First-principles data

a-Si0.77Al0.23O1.89 by r²SCAN+rVV10 (remark: a learned potential made the glass; the cells have voids) → harmonic heat capacity at 500 K 0.979 kJ/(kg K), harmonic heat capacity at 600 K 1.04 kJ/(kg K)
WMo3Se2S6 (P-6m2, no. 187), at 300 K by r²SCAN+rVV10 → frequency at 50% cumulative lattice thermal conductivity for 100 nm grains 113 cm-1, frequency at 90% cumulative lattice thermal conductivity for 100 nm grains 169 cm-1
NiIr2Sn4 (R-3m, no. 166) by r²SCAN → absorption cross section per unit volume of a small sphere in water from 400 to 700 nm 15 μm²/μm³, absorption cross section per unit volume of a small sphere in water from 700 to 1350 nm 6.2 μm²/μm³
Nb2CoSi2 (C2/m, no. 12) by r²SCAN → minimum cobalt–silicon bond distance d_min 2.20 angstrom, minimum niobium–silicon bond distance d_min 2.59 angstrom
Na2CeNpBr8 (P-1, no. 2) by HSE06 → computed energy gap 3.36 eV
ScZrSi2 (Amm2) by r²SCAN → absolute value of the nuclear quadrupole coupling constant of zirconium 6.33 MHz, frequency of the uppermost Zr NQR line 1.89 MHz
Mg2Al2Te2Se3 (P-3m1, no. 164) by HSE06 → computed min. direct gap 2.97 eV, computed electronic band gap Eg with SOC included 2.41 eV, computed minimum direct band gap with spin-orbit coupling 2.93 eV
Ca2FeTa2O8 (C2/c, no. 15) by r²SCAN+U → C11 141 GPa, C12 73.6 GPa, C13 75.1 GPa, C22 135 GPa, C23 107 GPa, C33 260 GPa
LiSr2Fe2N3 (110) (C2/c, no. 15), outermost layer a half-occupied layer of N, subsurface LiSrFe, from the bulk band edges by r²SCAN → surface ionisation energy 2.54 eV
EuPdAt4O12 (C2, no. 5) by r²SCAN → density of electronic states at εF 0.32 per eV per atom
La2IrPdCu (P4/nmm, no. 129) by r²SCAN → absorption cross section per unit volume of a small sphere in water from 400 to 700 nm 13 μm²/μm³, absorption cross section per unit volume of a small sphere in water from 700 to 1350 nm 5.4 μm²/μm³
Ni3VO4(AsO4) (C2/m, no. 12) by r²SCAN+U → C11 264 GPa, C12 93.7 GPa, C13 98.9 GPa, C22 234 GPa, C23 98.9 GPa, C33 242 GPa
Y4Rh3Ga (Pmm2, no. 25) by r²SCAN → average QTAIM atomic volume of Y 16.3 Å³, average QTAIM atomic volume of Rh 28.0 Å³, average QTAIM atomic volume of Ga 25.0 Å³
Pd3AgAu12 (P4/mmm, no. 123) by r²SCAN → Pd 4d PDOS at EF (states/eV/Pd atom) 0.25, Ag 4d PDOS at EF (states/eV/Ag atom) 0.034, Au 5d PDOS at EF (states/eV/Au atom) 0.14
half-Heusler ZrNiSn (F-43m, no. 216), temperature: 300 by HSE06 → lattice thermal conductivity (LTC) along the highest-LTC direction, HSE06-BTE, 300 K 18.15 W/m·K, isotopically pure mean κL at 300 K (HSE06, BTE) 20.32 W/m·K, four-phonon scattering rate normalized to the total rate for heat-carrying phonons at 300 K (BTE at the HSE06 level) 4.0 %, HSE06 BTE mean free path Λ50 at 50% thermal conductivity accumulation at 300 K 50.2 nm, HSE06 lattice thermal conductivity in the a direction at 300 K from the phonon BTE 18.15 W/m·K, κL along b at 300 K (BTE, HSE06) 18.15 W/m·K [experiment: thermal conductivity 8.8 W/(m K) (half-Heusler, 298 K)]
Fe4BeSi2B (I4/mcm, no. 140) by r²SCAN → rigidity modulus 92 GPa, E-modulus 236 GPa
Ag2VO2(AsO4) (P-1, no. 2), arsenic self-interstitial (As_i), in the growth that favours it most by r²SCAN with HSE06 band edges (remark: further charges may be stable) → energy of formation for net charge +3 with the electron chemical potential at the VBM -2.25 eV, energy of formation for net charge +1 with the electron chemical potential at the VBM 0.60 eV, energy of formation for net charge 0 with the electron chemical potential at the VBM 3.14 eV, energy of formation for net charge -1 with the electron chemical potential at the VBM 5.26 eV
Ba2YGeS5 (Cmc21), holes by HSE06 + SOC → 600 K Seebeck coefficient when doped to 1e+18 carriers per cubic centimeter 0 μV K⁻¹, 600 K Seebeck coefficient when doped to 1e+19 carriers per cubic centimeter 0 μV K⁻¹, 600 K Seebeck coefficient when doped to 1e+20 carriers per cubic centimeter -1 μV K⁻¹, 600 K Seebeck coefficient when doped to 1e+21 carriers per cubic centimeter -3 μV K⁻¹
La4Ru2In (P1, no. 1) by r²SCAN → density of electronic states at εF 0.71 per eV per atom
Mg2Ni3As (R-3m, no. 166) by PBEsol → min. optical phonon freq. at Γ (imag. as negative) 115.7 cm-1, basal-plane resistivity due to electron-phonon scattering at 300 K 24.26 μΩ-cm, phonon contribution to the c-axis resistivity at 300 K 7.264 μΩ-cm, λep 0.272, electron mean free path at 300 K 8.441 nm
Au3InO6 (R-3m, no. 166), temperature: 300, mass of: In, mass: 300.0 by Boltzmann equation in r²SCAN+rVV10, with In's mass set to 300 → average lattice thermal conductivity at 300 K (BTE, r2SCAN) with the atomic mass of one element changed 18.08 W/m·K, largest eigenvalue of κ_lat (r2SCAN, phonon BTE, T = 300 K, one element's mass altered) 26.33 W/m·K, κ_lat along the lowest-conductivity axis (T = 300 K, BTE, r²SCAN, mass of one atomic species changed) 1.56 W/m·K, κL,max/κL,min at 300 K (r²SCAN, BTE, mass of one element modified) 16.86, κ_lat (avg., isotopically pure, 300 K, r2SCAN-BTE, mass of one element modified) 18.11 W/m·K, average frequency-normalised phonon broadening at 300 K from Boltzmann transport in r2SCAN with a modified mass for one element 0.67 %
MgSnCu3Ag (R3m, no. 160) by HSE06 (remark: without LO-TO splitting) → highest Γ-point phonon frequency 279 cm-1
Y5Mn2C7 (Cmmm) by r²SCAN → rigidity modulus 67.2 GPa, E-modulus 167 GPa, lateral contraction ratio ν 0.24, crystal density 5.34 g/cm³, bulk modulus (K) 107 GPa, universal anisotropic index 1.7
LuBiO4 (P2/c, no. 13) by r²SCAN → static k value 47.7